Computed values

At the r2SCAN level, EuPd2Sb2 [P4/nmm] shows a unit cell volume (10 atoms) of 229.4 Å³ and a volume per atom of 22.94 Å³. At the r2SCAN level, trigonal PtK₂C₂ [P3̄m1, no. 164] shows a unit cell volume (Z = 1) of 118.8 Å³. According to r2SCAN, cubic GAG [Ia3̄d, no. 230] has a unit cell volume of 1774 Å³ and a number of atoms in the cell of 160. According to r2SCAN, rhombohedral Zn₇Nb₆ [R3̄m, no. 166] has a unit cell volume (hexagonal axes) of 602.2 Å³ and a number of formula units Z of 3. According to r2SCAN+D3(BJ), orthorhombic silver difluoride [Immm, no. 71] has a unit cell volume of 82.45 Å³ and a number of formula units Z of 2. At the vdW-DF-cx level, rhombohedral AlAgRu₄Mo₂ [R3̄m, no. 166] shows a unit cell volume (hexagonal axes) of 343.1 Å³ and a number of atoms in the cell of 24. At the r2SCAN level, TiNbMnFe [F-43m] shows a unit cell volume of 215.5 Å³ and a number of formula units Z of 4. According to LDA, CaBaP2Te3Se3 [P1] (remark: doubtful: it relaxed to a cell whose proportions differ from the given one's by over 8%) has a unit cell volume (10 atoms) of 280.7 Å³ and a volume per atom of 28.07 Å³. At the r2SCAN level, Mg3Zn2Se5 [I-4m2] shows a unit cell volume (20 atoms) of 496.7 Å³ and a volume per atom of 24.84 Å³. At the r2SCAN level, YGe3N3 [P21/c] shows a unit cell volume (56 atoms) of 910.6 Å³. At the r2SCAN level, tetragonal WCuBa₂O₆ [I4/mmm, no. 139] shows a unit cell volume of 269.8 Å³, a number of formula units Z of 2 and a volume per atom of 13.49 Å³. According to r2SCAN, CdTiGa2 [P4/mmm] has a unit cell volume of 66.76 Å³ and a number of atoms in the cell of 4. According to r2SCAN, Ca4Mg4O(PO4)4F3 [C2] has a unit cell volume of 734.1 Å³, a number of atoms in the cell of 64 and a volume per atom of 11.47 Å³. According to LDA, hexagonal elemental nitrogen [P6₃/mmc, no. 194] has a unit cell volume of 70.47 Å³ and a number of atoms in the cell of 4. According to PBEsol, Sc3NiZn2 [P-3m1] has a unit cell volume (6 atoms) of 102.2 Å³ and a volume per atom of 17.03 Å³. At the optPBE-vdW level, Fr5HBr4 [I4/m] shows a unit cell volume of 982.3 Å³ and a number of formula units Z of 2. According to rVV10, monoclinic Mo₃TaSe₆Te₂ [Cm, no. 8] has a unit cell volume (Z = 2) of 552.6 Å³. At the GAM level, hexagonal Al₃AgTi₂ [P6₃/mmc, no. 194] shows a unit cell volume of 193.7 Å³, a number of atoms in the cell of 12 and a volume per atom of 16.15 Å³. According to PBE, orthorhombic Sn₃HfO₈ [Pmm2, no. 25] has a unit cell volume (12 atoms) of 141.4 Å³ and a volume per atom of 11.79 Å³. At the r2SCAN level, hexagonal ordered KCd₀.₅Zn₀.₅As [P6̄m2, no. 187] shows a unit cell volume (6 atoms) of 169.3 Å³. At the r2SCAN level, rhombohedral ordered Si₀.₅Ge₀.₅ [R3m, no. 160] shows a unit cell volume (hexagonal axes) of 512.3 Å³ and a number of atoms in the cell of 24. According to r2SCAN, monoclinic Cu₂Pd₄Ni₃ [C2/m, no. 12] has a unit cell volume of 233.3 Å³, a number of formula units Z of 2 and a volume per atom of 12.96 Å³. According to rVV10, monoclinic PtSn₂S₄Se₂ [C2/m, no. 12] has a unit cell volume (18 atoms) of 420.3 Å³. According to Stillinger-Weber (force field), hexagonal ordered Cd₀.₈Hg₀.₂S [P6₃mc, no. 186] has a unit cell volume (20 atoms) of 497.9 Å³ and a volume per atom of 24.89 Å³. According to PBE, monoclinic ordered Sn₀.₅Ge₀.₅Te₀.₅Se₀.₅ [Cm, no. 8] has a unit cell volume (16 atoms) of 454.3 Å³. At the r2SCAN+rVV10 level, Cs4PdAu2H12 [P4/mmm] shows a unit cell volume of 352.8 Å³ and a number of atoms in the cell of 19. At the r2SCAN level, orthorhombic RuWTa₁₄ [Cmmm, no. 65] shows a unit cell volume (Z = 2) of 561.3 Å³. At the PBEsol level, cubic AlZnCoRh [F4̄3m, no. 216] shows a unit cell volume (16 atoms) of 196.6 Å³ and a volume per atom of 12.29 Å³. At the r2SCAN level, Na3PtIn [P-6m2] shows a unit cell volume of 126.5 Å³, a number of formula units Z of 1 and a volume per atom of 25.31 Å³. According to PBEsol, tetragonal InTlSSe [P4/mmm, no. 123] has a unit cell volume (4 atoms) of 98.21 Å³ and a volume per atom of 24.55 Å³. At the MACE-MPA-0 (machine-learned potential) level, Ag2In4Ni2BiSb3 [C2] shows a unit cell volume (Z = 2) of 536.3 Å³. According to HSEsol, TiW2N [P4/nmm] has a unit cell volume of 101.0 Å³ and a number of atoms in the cell of 8.